DFT results

## Mg3TiIr2 (Fd-3m)
r2SCAN meta-GGA results
3d orbital population per Ti atom (occupied states): 3.0
centroid of the occupied Ti 3d PDOS (EF = 0): -2.59 eV
5d orbital population per Ir atom (occupied states): 8.3
centroid of the occupied Ir 5d PDOS (EF = 0): -2.86 eV

## CaAu2Ga (R-3m)
r2SCAN meta-GGA results
5d orbital population per Au atom (occupied states): 9.7
centroid of the occupied Au 5d PDOS (EF = 0): -4.91 eV
4s orbital population per Ga atom (occupied states): 1.5
centroid of the occupied Ga 4s PDOS (EF = 0): -6.56 eV
4p orbital population per Ga atom (occupied states): 2.7
centroid of the occupied Ga 4p PDOS (EF = 0): -3.24 eV

## C13H6F5N (P-1)
r²SCAN+rVV10 results
2p orbital population per C atom (occupied states): 2.6
mean energy of the filled carbon 2p states measured from the valence band edge: -5.23 eV
1s orbital population per H atom (occupied states): 0.7
mean energy of the filled hydrogen 1s states measured from the valence band edge: -5.70 eV
2p orbital population per N atom (occupied states): 3.6
mean energy of the filled nitrogen 2p states measured from the valence band edge: -3.10 eV

## Sc7Pd2TeSe (Imm2)
r2SCAN meta-GGA results
5p orbital population per Te atom (occupied states): 4.6
centroid of the occupied Te 5p PDOS (EF = 0): -4.29 eV
4p orbital population per Se atom (occupied states): 4.7
centroid of the occupied Se 4p PDOS (EF = 0): -4.98 eV

## SnBiP (C2/m)
r²SCAN+rVV10 results
6p orbital population per Bi atom (occupied states): 3.1
centroid of the occupied Bi 6p PDOS (EF = 0): -2.73 eV
3p orbital population per P atom (occupied states): 3.4
centroid of the occupied P 3p PDOS (EF = 0): -4.88 eV

## SrAg2ZnF6 (P21/c)
r2SCAN meta-GGA results
4d orbital population per Ag atom (occupied states): 10
mean energy of the filled silver 4d states measured from the valence band edge: -0.78 eV
3d orbital population per Zn atom (occupied states): 10
mean energy of the filled zinc 3d states measured from the valence band edge: -3.74 eV
2p orbital population per F atom (occupied states): 5.8
mean energy of the filled fluorine 2p states measured from the valence band edge: -3.49 eV

## B2 RuAl
r2SCAN meta-GGA results
4d orbital population per Ru atom (occupied states): 7.6
centroid of the occupied Ru 4d PDOS (EF = 0): -2.11 eV
3p orbital population per Al atom (occupied states): 2.0
centroid of the occupied Al 3p PDOS (EF = 0): -3.67 eV

## C6H16N4O6 (P21/c)
r²SCAN+rVV10 results
2p orbital population per N atom (occupied states): 2.7
mean energy of the filled nitrogen 2p states measured from the valence band edge: -7.38 eV

## C8H14CoO12 (P-1)
r²SCAN+U+rVV10 results
2p orbital population per O atom (occupied states): 4.8
mean energy of the filled oxygen 2p states measured from the valence band edge: -4.25 eV

## C4H2O4N2 (P21/c)
r²SCAN+rVV10 results
2p orbital population per C atom (occupied states): 1.9
mean energy of the filled carbon 2p states measured from the valence band edge: -6.36 eV
1s orbital population per H atom (occupied states): 0.5
mean energy of the filled hydrogen 1s states measured from the valence band edge: -7.60 eV
2p orbital population per O atom (occupied states): 4.6
mean energy of the filled oxygen 2p states measured from the valence band edge: -2.96 eV

## YMg2SnN (P4/mmm)
r2SCAN meta-GGA results
4d orbital population per Y atom (occupied states): 2.2
centroid of the occupied Y 4d PDOS (EF = 0): -3.30 eV
5s orbital population per Sn atom (occupied states): 1.5
centroid of the occupied Sn 5s PDOS (EF = 0): -8.08 eV
5p orbital population per Sn atom (occupied states): 3.8
centroid of the occupied Sn 5p PDOS (EF = 0): -2.60 eV

## C10H16ClN2S4Sb (P-1)
r²SCAN+rVV10 results
2p orbital population per N atom (occupied states): 3.2
mean energy of the filled nitrogen 2p states measured from the valence band edge: -5.64 eV
1s orbital population per H atom (occupied states): 0.7
mean energy of the filled hydrogen 1s states measured from the valence band edge: -5.40 eV
5s orbital population per Sb atom (occupied states): 1.9
mean energy of the filled antimony 5s states measured from the valence band edge: -7.40 eV